First-principles data

Formula; Symmetry; Case; Method; Remark; Result; experiment
Mg2ZnF6; Pnnm; -; r2SCAN shifted to the HSE06 gap; -; "n∞ 1.40; optical permittivity ε_opt 1.97; 589 nm refractive index 1.41; optical birefringence (λ → ∞) 0.025; birefringence at a wavelength of 589 nm 0.026; Abbe number (νd) 110"; -
Be6Al6C3Se5S4; P1; -; r2SCAN; -; bulk modulus 97 GPa; -
Ca2Os2O7; Imm2; -; r2SCAN; -; "density 7.03 g/cc; decomposition energy (negative if stable) -34 meV atom⁻¹; cohesive energy per atom 5.68 eV per atom"; -
PaHCl2; R3m; -; r2SCAN+rVV10; -; magnetization M 0.50 μB/atom; -
calcium palladium platinum phosphide Ca2Pd2Pt6P; Amm2; -; r2SCAN; -; "first-neighbor distance r(Pt–P) 2.19 Å; first-neighbor distance r(Pd–P) 2.25 Å; Pt–Pt nearest-neighbor distance 2.64 Å; first-neighbor distance r(Ca–Pt) 3.01 Å"; -
sodium tin selenide NaSn4Se5; I4/m; -; r2SCAN+rVV10; -; magnetization M 0.00 μB/atom; -
CaTiF6; Fm-3m; -1% biaxial strain in the (001) plane; HSE06; -; "density 2.420 g/cc; average nearest-neighbour interatomic distance 1.908 Å; shortest F–neighbor distance in the first coordination shell 1.860 Å; distance from fluorine to the furthest atom in its first coordination sphere 1.868 Å; lattice strain perpendicular to the (001) planes 0.164 %"; -
Hf-Cu-Zn compound Hf2CuZn; Fm-3m; -; r2SCAN; -; "average net Bader charge per Hf atom 1.21 e; average net Bader charge per Cu atom -1.25 e; average net Bader charge per Zn atom -1.17 e"; -
Rb-Na-Pb compound Rb3NaPb4; Cmcm; -; r2SCAN; -; "4p-projected electron count per Rb site in the occupied bands 6.0; centre of gravity of the occupied Rb 4p states with respect to the top of the valence band -12.94 eV; 6s-projected electron count per Pb site in the occupied bands 1.7; centre of gravity of the occupied Pb 6s states with respect to the top of the valence band -8.03 eV; 6p-projected electron count per Pb site in the occupied bands 2.9; centre of gravity of the occupied Pb 6p states with respect to the top of the valence band -1.46 eV"; -
Rh-Zn-Ga compound Rh2ZnGa; Pmma; -; r2SCAN; -; calculated band-gap energy 0.00 eV; -
pyrochlore Y2Ge2O7; -; temperature: 300; Boltzmann equation in r2SCAN; -; "orientation-averaged phonon thermal conductivity at 300 K from r²SCAN Boltzmann transport calculations 7.62 W/mK; lowest directional κL at 300 K (r2SCAN, phonon BTE) 7.62 W/mK; lattice thermal conductivity anisotropy ratio κ_max/κ_min at 300 K (BTE, r2SCAN) 1.00; average phonon linewidth-to-frequency ratio at 300 K from the Boltzmann transport equation with r2SCAN 2.30 %; proportion of κL due to wave-like phonon tunnelling at 300 K (Boltzmann equation, r2SCAN) 7.70 %"; -
Tl2PbGeBr6; P21/c; -; r2SCAN+rVV10; -; "Bader volume averaged over Tl sites 31.2 Å^3; Bader volume averaged over Pb sites 24.7 Å^3; Bader volume averaged over Ge sites 17.4 Å^3; Bader volume averaged over Br sites 36.8 Å^3"; -
Na3PaPu3Se8; R-3m; -; r2SCAN+rVV10; -; "magnitude of ms(Pa) with SOC 0.80 Bohr magnetons; magnitude of ms(Pu) with SOC 4.67 Bohr magnetons; total spin moment M_spin with spin–orbit coupling (SOC) 15.50 μB per formula unit"; -
Ba3CoNb2O9; P-3m1; at 600 K; r2SCAN+U; -; "κL ∥ a (within one 100 nm grain) 2.4 W/mK; grain-interior phonon thermal conductivity parallel to b at 100 nm grain size 2.4 W/mK; c-axis lattice thermal conductivity of a single 100 nm grain 2.0 W/mK"; -
B4C; Cmc2_1; -; diffusion Monte Carlo on cohesion (with LDA's fixed nodes); -; cohesive energy E_coh from diffusion quantum Monte Carlo 6.46 eV per atom; B4C (rhombohedral, R-3m): cohesive energy = 6.36 eV per atom (atomization energy from thermochemical data at 298 K)
HgGa2Se2; C2/m; -; HSE06; -; calculated band-gap energy 1.80 eV; -
In2Ga3As2Sb3; R3m; ε_biax = +0.5% in the (10-10) plane; r2SCAN; without LO-TO splitting; maximum zone-center phonon frequency (no LO-TO splitting) 248 cm^-1; -
lanthanum titanium zirconium oxide glass (Ti/(La+Ti+Zr) = 0.21, Zr/(La+Ti+Zr) = 0.13); -; -; r2SCAN; a learned potential made the glass; static dielectric constant 25.549; -
Tm-Pd-Ga compound TmPdGa; Pnma; -; r2SCAN; -; volume per atom 18.8 Å^3/atom; -
magnesium indium nitride MgIn2N2; R-3m; -; r2SCAN; -; volume per atom 14.6 Å^3/atom; -
Ag3GaSiO5; Cc; -; r2SCAN; -; "density 6.19 g/cc; decomposition energy (negative if stable) 69 meV atom⁻¹; cohesive energy per atom 4.49 eV per atom"; -
Mo5B2P; Fmmm; As substituting for P, 1 in 4; HSE06; -; substitution energy 1.14 eV; -
Sc-Pd-Au compound Sc8PdAu2; C2/m; -; r2SCAN; -; "elastic constant C11 126 GPa; elastic constant C12 50.9 GPa; elastic constant C13 57.3 GPa; elastic constant C22 139 GPa; elastic constant C23 61.2 GPa; elastic constant C33 130 GPa"; -
indium phosphide InP; -; -; r2SCAN with spin–orbit coupling; -; "ΔSO 0.093 eV; spin-splitting energy ΔE (VB) 0.00 meV; conduction band spin-splitting energy 0.00 meV"; -